First-principles data

Crystal, Symmetry, Theory, Enthalpy of formation [eV atom⁻¹]
RhPbIO₆, "P312, no. 149", DFT-r2SCAN, -0.77
zirconium oxysulfide (ZrOS), "Pnma, no. 62", DFT-HSE06, -2.56